At the the study of a molecule's splitting in DFT (r²SCAN, on a path from the gas that only a learned potential relaxed) level, the Fe3Pt13 (010) surface in Amm2, orthorhombic (remark: on the Fe3Pt5 side of (010)) shows a r2SCAN activation energy for H2S dissociation from the gas phase of 0.00 eV.